Computed values

At the DFT-r2SCAN level, PtRhLaGe$_{2}$ in P4/nmm, #129 shows a calculated E$_{g}$^SOC of 0.00 eV.
According to DFT-HSE06, AgYbSb in Pnma, #62 has a calculated E$_{g}$^SOC of 0.00 eV.